First-principles data

compound; symmetry; method; result
TaP; P-6m2; PET-OMat-S (machine-learned potential); conventional cell volume (2 atoms) 31.87 Å³
Ag5Sn; Cmmm; DFT (LDA); conventional cell volume (12 atoms) 203.5 Å³
SnSe; P-3m1; vdW-DF3-opt2; conventional cell volume (4 atoms) 119.9 Å³
Ta3CoS6; P6_322; DFT-r2SCAN; conventional cell volume (Z = 2) 347.0 Å³
HfZrCN; P3m1; DFT-PBEsol; "conventional cell volume (4 atoms) 48.22 Å³; volume per atom 12.05 Å³"
orthorhombic Ni2Si; -; r²SCANh; "conventional cell volume 127.0 Å³; number of formula units Z 4; volume per atom 10.58 Å³"
Sc3HfCu4; R-3m; DFT-r2SCAN; conventional cell volume (hexagonal axes, Z = 3) 405.4 Å³
FeLiO3; R-3; DFT-r2SCAN; conventional cell volume (hexagonal axes, 30 atoms) 277.1 Å³
SnLiSb; Cmc2_1; PET-OMAD-S (machine-learned potential); "conventional cell volume (12 atoms) 291.9 Å³; volume per atom 24.32 Å³"
BiPbAu; P3m1; DFT-PBEsol; "conventional cell volume 83.77 Å³; number of atoms in the cell 3; volume per atom 27.92 Å³"
hexagonal WC; P-6m2; PET-OMAD-S (machine-learned potential); "conventional cell volume 20.63 Å³; number of atoms in the cell 2"
K2GeSnBi2; P3m1; PET-MAD-S 1.6 (machine-learned potential); "conventional cell volume 217.8 Å³; number of formula units Z 1"
AgGaSe2; P-4m2; PBEsol+D3(BJ); "conventional cell volume 94.86 Å³; number of atoms in the cell 4; volume per atom 23.71 Å³"
AlIn4P3SbAs; Cm; DFT-r2SCAN; "conventional cell volume 535.7 Å³; number of formula units Z 2"
ScNi; Cmcm; DFT-r2SCAN; conventional cell volume (Z = 12) 378.7 Å³
GaCu3; Fm-3m; DFT-r2SCAN; "conventional cell volume 194.5 Å³; number of formula units Z 4"